Calculated properties

Task: estimate the r²SCAN result for BiSc8S4 [I4/m].
Answer: ΔEf -1.34 eV per atom

Q: What does r2SCAN with the coupling to phonons give for Mo2Zr2GeC3 [P6_3/mmc]?
A: The electronic heat capacity coefficient γel (r2SCAN functional) is 35.87 mJ/(mol K²).

Task: estimate the r2SCAN+SOC result for mobile holes (h⁺) in ZrSiSe [P4/nmm] (remark: The undoped crystal's own electrons and holes change the coefficient by 10 μV/K or more up to 10²⁰ per cm³ at 300 K, up to 10²⁰ at 600 K and up to 10²¹ at 900 K, and the second set's often at heavier doping and lower temperature too. Those values hang on the overlap, and on giving electrons and holes the same relaxation time. r2SCAN can close a real gap. HSE06 gives these bands no gap).
Answer: thermopower S with 1e+20 carriers/cm³ at 300 K 34 μV/K and thermopower S with 1e+21 carriers/cm³ at 300 K 35 μV/K

Q: What does r²SCAN give for CoBe2B [Pnma]?
A: The bulk modulus K is 207 GPa.

Task: estimate the DD-RSH-CAM result for In_Zn in PdZnF6 [R-3] (remark: further charges may be stable).
Answer: (+/0) donor level above the valence band 4.48 eV and (+/0) donor level below the conduction band 2.23 eV

Task: estimate the M06 result for Ir4Sb4Se3S [R3].
Answer: computed lowest direct band-gap energy E_dir 2.986 eV

Task: estimate the HSE result for Sc3Ba4O10 [I4/mmm].
Answer: maximum magnitude of the atomic-sphere moment μ(O) 0.36 Bohr magnetons

Task: estimate the r²SCAN result for YScIn2N4 [P4/mmm] (remark: doubtful).
Answer: softest optical mode frequency at q = 0 (negative if unstable) -72.14 cm^-1

Q: What does r2SCAN with HSE06 band edges give for Cl_O in ZnSrO2 [Pnma] (Wyckoff position 4c at (0.26, 0.25, 0.46))?
A: The (+/0) donor level above the valence band is 3.82 eV and the (+/0) donor level below the conduction band is 0.03 eV.

Q: What does HSE give for AlWO4 [Cmmm] (biaxially strained by +1.2% in the (010) plane)?
A: The softest optical mode frequency at q = 0 (negative if unstable) is 176.4 cm^-1.

Task: estimate the r2SCAN+rVV10 result for In2Cs3Cl7 [I4/mmm].
Answer: per-atom electron population of the occupied Cs(5p) states 6.0, barycentre of the filled part of the Cs 5p band referenced to the Fermi energy -9.28 eV, per-atom electron population of the occupied In(5s) states 1.3, barycentre of the filled part of the In 5s band referenced to the Fermi energy -4.48 eV, per-atom electron population of the occupied In(5p) states 1.1 and per-atom electron population of the occupied Cl(3p) states 5.6

Q: What does r²SCAN give for MgZn2Ga [Cmcm]?
A: The imaginary part of the interband dielectric function at 3 eV is 17 and the imaginary part of the interband dielectric function at 5 eV is 2.5.

Task: estimate the r²SCAN result for the (001) surface plane of YCa8 [I4/mmm] (thickness t = 10.9 Å) (remark: doubtful).
Answer: electronic density of states near the Fermi level (within about 0.2 eV) 1.171 states/eV per atom

Q: What does r2SCAN+rVV10 with HSE06 band edges give for Mo0.25W0.75S2 on WSe2 (remark: this method failed a lab check: barrier for holes)?
A: The band offset VBM(WSe2) − VBM(Mo0.25W0.75S2) is 0.728 eV.

Task: estimate the r²SCAN result for Pt2MgCaSi2 [P-3m1].
Answer: Ca 3d partial density of states at the Fermi level per eV per Ca atom 0.26, Pt 5d partial density of states at the Fermi level per eV per Pt atom 0.22 and Si 3p partial density of states at the Fermi level per eV per Si atom 0.53

Q: What does r²SCAN give for Au2ZrSc [P4/mmm]?
A: The nearest-neighbour Sc–Au distance is 2.95 Å and the nearest-neighbour Zr–Au distance is 2.95 Å.